Simulation summary

[the RPA on the bulk modulus (on r2SCAN's orbitals)] La₂NF (space group R3̄m, No. 166): B0 (RPA) = 90.8 GPa